Simulation summary

| Crystal | Space group | Functional | Result |
|---|---|---|---|
| LaPdAl2Ge (lanthanum palladium aluminum germanide) | I4mm | r2SCAN meta-GGA | hull distance 0.0 meV per atom; atomization energy per atom 4.70 eV per atom; density of states at the Fermi level 0.26 per eV per atom; γ_band 3.10 mJ/(mol K²); ρ 6.18 g/cm3 |
| Ti2Ni2Pt2ZnAl | P-4m2 | r2SCAN meta-GGA | hull distance 30 meV per atom; atomization energy per atom 5.13 eV per atom; density of states at the Fermi level 0.70 per eV per atom; γ_band 13.12 mJ/(mol K²); ρ 10.46 g/cm3; spin-orbit-corrected formation energy per atom -0.736 eV per atom |
| intermetallic NbPt5Al4 | Pmmm | r2SCAN meta-GGA | hull distance 97 meV per atom; atomization energy per atom 5.85 eV per atom; density of states at the Fermi level 0.40 per eV per atom; γ_band 9.5 mJ/(mol K²); ρ 13.2 g/cm3; spin-orbit-corrected formation energy per atom -0.905 eV per atom |
| Sc3As2S | P-3m1 | r2SCAN meta-GGA | hull distance 12 meV per atom; atomization energy per atom 5.25 eV per atom; density of states at the Fermi level 0.29 per eV per atom; γ_band 4.14 mJ/(mol K²); ρ 4.47 g/cm3 |
| TiSn2V2S6 | C2/m | r2SCAN meta-GGA | hull distance 82 meV per atom; atomization energy per atom 4.49 eV per atom; density of states at the Fermi level 0.26 per eV per atom; γ_band 6.6 mJ/(mol K²); ρ 4.15 g/cm3; spin-orbit-corrected formation energy per atom -1.007 eV per atom |
| Ru2GeAs | Pmc21 | r2SCAN meta-GGA | hull distance 18 meV per atom; atomization energy per atom 5.12 eV per atom; density of states at the Fermi level 0.36 per eV per atom; γ_band 3.44 mJ/(mol K²); ρ 9.79 g/cm3 |
| Pa2CHTe2 | Ibam | r2SCAN meta-GGA | hull distance 13 meV per atom; atomization energy per atom 5.40 eV per atom; density of states at the Fermi level 0.49 per eV per atom; γ_band 6.96 mJ/(mol K²); ρ 9.71 g/cm3; spin-orbit-corrected formation energy per atom -0.872 eV per atom |
| Y6Si2AsSe3 | C2/m | r2SCAN meta-GGA | hull distance 4 meV per atom; atomization energy per atom 5.40 eV per atom; density of states at the Fermi level 0.18 per eV per atom; γ_band 5.0 mJ/(mol K²); ρ 5.04 g/cm3 |
| Fe5IrPt4 | Pmmm | r2SCAN meta-GGA | hull distance 12 meV per atom; atomization energy per atom 5.62 eV per atom; density of states at the Fermi level 0.40 per eV per atom; γ_band 9.4 mJ/(mol K²); ρ 15.06 g/cm3; spin-orbit-corrected formation energy per atom -0.289 eV per atom |
| Bi2MgIrO6 (bismuth magnesium iridium oxide) | P21/c | r2SCAN meta-GGA | hull distance 54 meV per atom; atomization energy per atom 4.52 eV per atom; density of states at the Fermi level 0.10 per eV per atom; γ_band 2.4 mJ/(mol K²); ρ 9.69 g/cm3; spin-orbit-corrected formation energy per atom -1.394 eV per atom |
| ThReBr (thorium rhenium bromide) | P-3m1 | r2SCAN+rVV10 | hull distance 0.0 meV per atom; atomization energy per atom 6.20 eV per atom; density of states at the Fermi level 0.51 per eV per atom; γ_band 3.60 mJ/(mol K²); ρ 9.77 g/cm3; spin-orbit-corrected formation energy per atom -0.906 eV per atom |
| intermetallic Y4Sc3 | R-3 | r2SCAN meta-GGA | hull distance 111 meV per atom; atomization energy per atom 3.97 eV per atom; density of states at the Fermi level 1.26 per eV per atom; γ_band 20.79 mJ/(mol K²); ρ 3.93 g/cm3 |
| Ti2Mn2C3 (titanium manganese carbide) | C2/m | r2SCAN meta-GGA | hull distance 54 meV per atom; atomization energy per atom 6.06 eV per atom; density of states at the Fermi level 0.08 per eV per atom; γ_band 1.26 mJ/(mol K²); ρ 5.42 g/cm3 |
| Tc3P (technetium phosphide) | I-42m | r2SCAN meta-GGA | hull distance 0.0 meV per atom; atomization energy per atom 5.92 eV per atom; density of states at the Fermi level 0.64 per eV per atom; γ_band 6.08 mJ/(mol K²); ρ 9.95 g/cm3 |
| intermetallic VAl28 | I-43m | r2SCAN meta-GGA | hull distance 103 meV per atom; atomization energy per atom 3.57 eV per atom; density of states at the Fermi level 0.44 per eV per atom; γ_band 30.2 mJ/(mol K²); ρ 2.84 g/cm3 |
| Mn2Pd7Au3 | Fmmm | r2SCAN meta-GGA | hull distance 10 meV per atom; atomization energy per atom 4.08 eV per atom; density of states at the Fermi level 0.53 per eV per atom; γ_band 15.0 mJ/(mol K²); ρ 12.87 g/cm3; spin-orbit-corrected formation energy per atom -0.297 eV per atom |
| Pd2AgB (palladium silver boride) | R-3m | r2SCAN meta-GGA | hull distance 60 meV per atom; atomization energy per atom 4.46 eV per atom; density of states at the Fermi level 0.22 per eV per atom; γ_band 2.12 mJ/(mol K²); ρ 9.79 g/cm3 |
| Sc2RuSi2 (scandium ruthenium silicide) | P4/mbm | r2SCAN meta-GGA | hull distance 31 meV per atom; atomization energy per atom 5.64 eV per atom; density of states at the Fermi level 0.46 per eV per atom; γ_band 5.40 mJ/(mol K²); ρ 4.98 g/cm3 |
| intermetallic SrZn6Ga2 | P4/mmm | r2SCAN meta-GGA | hull distance 94 meV per atom; atomization energy per atom 2.01 eV per atom; density of states at the Fermi level 0.26 per eV per atom; γ_band 5.40 mJ/(mol K²); ρ 6.57 g/cm3 |
| K2CrSb2S6 | C2/m | r2SCAN+rVV10 | hull distance 59 meV per atom; atomization energy per atom 3.52 eV per atom; density of states at the Fermi level 0.33 per eV per atom; γ_band 8.7 mJ/(mol K²); ρ 3.43 g/cm3; spin-orbit-corrected formation energy per atom -0.815 eV per atom |
| intermetallic YCu5In7 | Imm2 | r2SCAN meta-GGA | hull distance 60 meV per atom; atomization energy per atom 3.25 eV per atom; density of states at the Fermi level 0.25 per eV per atom; γ_band 7.5 mJ/(mol K²); ρ 8.31 g/cm3 |
| intermetallic BaInBi4 | F-43m | r2SCAN+rVV10 | hull distance 125 meV per atom; atomization energy per atom 2.81 eV per atom; density of states at the Fermi level 0.41 per eV per atom; γ_band 5.82 mJ/(mol K²); ρ 8.73 g/cm3; spin-orbit-corrected formation energy per atom -0.321 eV per atom |
| Ti2Pd3In | P-3m1 | r2SCAN meta-GGA | hull distance 22 meV per atom; atomization energy per atom 4.59 eV per atom; density of states at the Fermi level 0.87 per eV per atom; γ_band 12.36 mJ/(mol K²); ρ 9.00 g/cm3 |
| intermetallic Pt6ZnAl | P4/mmm | r2SCAN meta-GGA | hull distance 7 meV per atom; atomization energy per atom 5.44 eV per atom; density of states at the Fermi level 0.74 per eV per atom; γ_band 13.84 mJ/(mol K²); ρ 17.78 g/cm3; spin-orbit-corrected formation energy per atom -0.517 eV per atom |
| Ti4Rh5Pt4 | I4/m | r2SCAN meta-GGA | hull distance 40 meV per atom; atomization energy per atom 6.12 eV per atom; density of states at the Fermi level 0.63 per eV per atom; γ_band 19.2 mJ/(mol K²); ρ 12.97 g/cm3; spin-orbit-corrected formation energy per atom -0.831 eV per atom |
| ScTi2N (scandium titanium nitride) | Cmmm | r2SCAN meta-GGA | hull distance 77 meV per atom; atomization energy per atom 5.57 eV per atom; density of states at the Fermi level 0.88 per eV per atom; γ_band 8.24 mJ/(mol K²); ρ 4.25 g/cm3 |
| Y2Mn4Co3C3 (yttrium manganese cobalt carbide) | C2/c | r2SCAN meta-GGA | hull distance 190 meV per atom; atomization energy per atom 4.98 eV per atom; density of states at the Fermi level 0.39 per eV per atom; γ_band 10.9 mJ/(mol K²); ρ 6.78 g/cm3 |
| Au4Zn | I4/m | r2SCAN meta-GGA | hull distance 25 meV per atom; atomization energy per atom 3.13 eV per atom; density of states at the Fermi level 0.27 per eV per atom; γ_band 3.25 mJ/(mol K²); ρ 16.8 g/cm3; spin-orbit-corrected formation energy per atom -0.099 eV per atom |
| Ag3FeO4 (silver iron oxide) | I-42m | r2SCAN+U | hull distance 211 meV per atom; density of states at the Fermi level 0.49 per eV per atom; γ_band 9.20 mJ/(mol K²); ρ 6.27 g/cm3 |
| intermetallic Nb8V2Mo | C2/m | r2SCAN meta-GGA | hull distance 45 meV per atom; atomization energy per atom 6.04 eV per atom; density of states at the Fermi level 1.06 per eV per atom; γ_band 27.4 mJ/(mol K²); ρ 8.31 g/cm3 |
| Li3CrU3S8 (lithium chromium uranium sulfide) | R-3m | r2SCAN meta-GGA | hull distance 53 meV per atom; atomization energy per atom 4.84 eV per atom; density of states at the Fermi level 0.20 per eV per atom; γ_band 7.0 mJ/(mol K²); ρ 5.40 g/cm3; spin-orbit-corrected formation energy per atom -1.613 eV per atom |
| Sc3Rh4Sb (scandium rhodium antimonide) | R-3m | r2SCAN meta-GGA | hull distance 43 meV per atom; atomization energy per atom 5.50 eV per atom; density of states at the Fermi level 0.67 per eV per atom; γ_band 12.64 mJ/(mol K²); ρ 8.38 g/cm3; spin-orbit-corrected formation energy per atom -0.950 eV per atom |